Simulation summary

F5SbSr (Pbcm, orthorhombic); diffusion Monte Carlo on cohesion (with LDA's fixed nodes, against r²SCAN+rVV10); DMC correction to E_coh: -0.14 eV atom⁻¹
AlB3C3 (Pnma, orthorhombic); diffusion Monte Carlo on cohesion (with LDA's fixed nodes, against r²SCAN); DMC correction to E_coh: -0.08 eV atom⁻¹
rock-salt BaTe (Fm-3m); diffusion Monte Carlo on cohesion (with LDA's fixed nodes, against r²SCAN); DMC correction to E_coh: 0.07 eV atom⁻¹